Simulation summary

We ran r²SCAN on cubic nickel selenide Ni5Se8 (F-43m) and found that its ΔE_hull is 13 meV per atom, its crystal binding energy relative to isolated atoms is 3.68 eV per atom, its DOS at E_F is 0.53 per eV per atom, its bare electronic specific heat coefficient γ is 16.1 mJ/(mol K²) and its density is 6.35 g/cm³.
We ran r²SCAN on CrFePd14 (P4/mmm) and found that its ΔE_hull is 12 meV per atom, its crystal binding energy relative to isolated atoms is 4.19 eV per atom, its DOS at E_F is 1.07 per eV per atom, its bare electronic specific heat coefficient γ is 40.5 mJ/(mol K²) and its density is 11.24 g/cm³.
When Ba2Mg6Ge3 (P-62m) is calculated with r²SCAN, the ΔE_hull is 49 meV per atom, the crystal binding energy relative to isolated atoms is 2.76 eV per atom, the DOS at E_F is 0.37 per eV per atom, the bare electronic specific heat coefficient γ is 9.5 mJ/(mol K²) and the density is 3.66 g/cm³.
When hexagonal Y-Ru-Ga compound Y10RuGa3 (P63/mmc) is calculated with r²SCAN, the ΔE_hull is 39 meV per atom, the crystal binding energy relative to isolated atoms is 4.40 eV per atom, the DOS at E_F is 0.84 per eV per atom, the bare electronic specific heat coefficient γ is 27.7 mJ/(mol K²) and the density is 5.27 g/cm³.
We ran r²SCAN on orthorhombic niobium vanadium boride NbVB2 (Amm2) and found that its ΔE_hull is 51 meV per atom, its crystal binding energy relative to isolated atoms is 6.70 eV per atom, its DOS at E_F is 0.27 per eV per atom, its bare electronic specific heat coefficient γ is 2.56 mJ/(mol K²) and its density is 6.69 g/cm³.
When tetragonal strontium nickel silver germanide SrNiAgGe (P4/nmm) is calculated with r²SCAN, the ΔE_hull is 89 meV per atom, the crystal binding energy relative to isolated atoms is 3.64 eV per atom, the DOS at E_F is 0.70 per eV per atom, the bare electronic specific heat coefficient γ is 6.60 mJ/(mol K²) and the density is 6.20 g/cm³.
We ran r²SCAN on orthorhombic titanium aluminum silicide TiAlSi (Cmcm) and found that its ΔE_hull is 55 meV per atom, its crystal binding energy relative to isolated atoms is 4.82 eV per atom, its DOS at E_F is 0.37 per eV per atom, its bare electronic specific heat coefficient γ is 2.58 mJ/(mol K²) and its density is 3.83 g/cm³.
We ran r²SCAN on La2YAlC (P4/mmm) and found that its ΔE_hull is 61 meV per atom, its crystal binding energy relative to isolated atoms is 4.97 eV per atom, its DOS at E_F is 0.42 per eV per atom, its bare electronic specific heat coefficient γ is 5.00 mJ/(mol K²) and its density is 5.01 g/cm³.
We ran r²SCAN on Mg2Ni2Ge3 (C2/m) and found that its ΔE_hull is 93 meV per atom, its crystal binding energy relative to isolated atoms is 3.70 eV per atom, its DOS at E_F is 0.34 per eV per atom, its bare electronic specific heat coefficient γ is 5.53 mJ/(mol K²) and its density is 5.93 g/cm³.
We ran r²SCAN on Ca3Pd4Ga2 (C2/m) and found that its ΔE_hull is 40 meV per atom, its crystal binding energy relative to isolated atoms is 3.91 eV per atom, its DOS at E_F is 0.44 per eV per atom, its bare electronic specific heat coefficient γ is 9.36 mJ/(mol K²) and its density is 6.02 g/cm³.
We ran r²SCAN on CrNiGe (P-62m) and found that its ΔE_hull is 0.0 meV per atom, its crystal binding energy relative to isolated atoms is 4.23 eV per atom, its DOS at E_F is 0.36 per eV per atom, its bare electronic specific heat coefficient γ is 2.52 mJ/(mol K²) and its density is 7.60 g/cm³.
When orthorhombic strontium palladium antimonide Sr3Pd4Sb4 (Immm) is calculated with r²SCAN+rVV10, the ΔE_hull is 0.0 meV per atom, the crystal binding energy relative to isolated atoms is 4.09 eV per atom, the DOS at E_F is 0.41 per eV per atom, the bare electronic specific heat coefficient γ is 10.6 mJ/(mol K²), the density is 7.05 g/cm³ and the E_form (SOC) is -0.918 eV per atom.
We ran r²SCAN on hexagonal Ho-In compound Ho2In (P63/mmc) and found that its ΔE_hull is 0.0 meV per atom, its DOS at E_F is 0.91 per eV per atom, its bare electronic specific heat coefficient γ is 6.45 mJ/(mol K²), its density is 8.98 g/cm³ and its non-4f contribution to the total magnetic moment is 0.76 μB per formula unit.
When orthorhombic Ta-Ru-Rh-Pd compound TaRuRhPd (Pmmm) is calculated with r²SCAN, the ΔE_hull is 50 meV per atom, the crystal binding energy relative to isolated atoms is 6.36 eV per atom, the DOS at E_F is 0.64 per eV per atom, the bare electronic specific heat coefficient γ is 6.00 mJ/(mol K²), the density is 13.93 g/cm³ and the E_form (SOC) is -0.417 eV per atom.
We ran r²SCAN+rVV10 on K3Ce3HgSe8 (C2/m) and found that its ΔE_hull is 85 meV per atom, its crystal binding energy relative to isolated atoms is 4.13 eV per atom, its DOS at E_F is 0.74 per eV per atom, its bare electronic specific heat coefficient γ is 26.2 mJ/(mol K²), its density is 4.85 g/cm³ and its E_form (SOC) is -1.584 eV per atom.
We ran r²SCAN+rVV10 on orthorhombic cesium rubidium tin antimonide Cs2RbSnSb2 (Ibam) and found that its ΔE_hull is 75 meV per atom, its crystal binding energy relative to isolated atoms is 2.40 eV per atom, its DOS at E_F is 0.36 per eV per atom, its bare electronic specific heat coefficient γ is 5.10 mJ/(mol K²), its density is 4.42 g/cm³ and its E_form (SOC) is -0.499 eV per atom.